| compound | space group | theory | interlayer binding energy without relaxation of the isolated layer [meV Å⁻²] | repeat distance per layer in the bulk [Å] | closest atomic contact between neighboring layers [Å] |
|---|---|---|---|---|---|
| Sn5S2I6 | C2/m | r2SCAN+rVV10 | 25.9 | 6.67 | 3.71 |